With DFT-HSE06, we obtain for Cd3Hg2Se3TeS (Cm) a volume of the conventional unit cell of 592.6 Å³ and a number of formula units Z of 2.
Calculations on rhombohedral cesium germanium chloride with SevenNet-l3i5 (machine-learned potential) yield a unit-cell volume (hexagonal axes) of 520.8 Å³, a number of atoms in the cell of 15 and a volume per atom of 34.72 Å³.
With DFT (LDA), we obtain for NiAs-type magnesium sulfide a unit cell volume of 67.90 Å³ and a number of atoms in the cell of 4.
Calculations on Sr2OTe (I-42d) with DFT-HSE06 yield a volume of the unit cell of 460.3 Å³ and a number of atoms in the cell of 16.
Calculations on TaSnS4 (P2/m) with rev-vdW-DF2 yield a unit cell volume (Z = 1) of 133.2 Å³ and a volume per atom of 22.20 Å³.
Calculations on AuGa4Sb (R-3m) with DFT-r2SCAN yield a unit cell volume (hexagonal axes) of 393.8 Å³ and a number of atoms in the cell of 18.
Calculations on L10 NbIr with revPBE+D3 yield a volume of the unit cell of 30.68 Å³ and a number of formula units Z of 1.
With r2SCAN+U, we obtain for K3FeTe2O9 (P-3m1) a unit cell volume (Z = 1) of 183.6 Å³ and a volume per atom of 12.24 Å³.
Calculations on Mo2SSe3 (Pmn2_1) with rVV10 yield a cell volume V of 247.7 Å³ and a number of atoms in the cell of 12.
With GFN1-xTB (tight binding), we obtain for In3GaN4 (Cm) a unit cell volume of 258.0 Å³ and a number of atoms in the cell of 16.
Calculations on CrV2W3O17 (P1) with r2SCAN+rVV10 yield a conventional cell volume (Z = 2) of 586.0 Å³.
Calculations on CoNi4Al5 (P4/mmm) with rSCAN yield a cell volume (10 atoms) of 115.9 Å³.
With r2SCAN+rVV10, we obtain for GdYS3 (Cmcm) a conventional cell volume (Z = 4) of 457.8 Å³ and a volume per atom of 22.89 Å³.
With PET-MAD-S 1.6 (machine-learned potential), we obtain for cesium tin iodide (P4/mbm) a unit cell volume of 474.2 Å³, a number of formula units Z of 2 and a volume per atom of 47.42 Å³.
Calculations on Fr2CdH4 (I4/mmm) with PET-MAD-S 1.6+D3(BJ) (machine-learned potential) (remark: doubtful: it relaxed to a cell whose proportions differ from the given one's by over 8%) yield a unit cell volume of 333.2 Å³, a number of atoms in the cell of 14 and a volume per atom of 23.80 Å³.
Calculations on SrCa4Mg (P4/mmm) with DFT-HSE06 yield a conventional cell volume (Z = 1) of 252.0 Å³.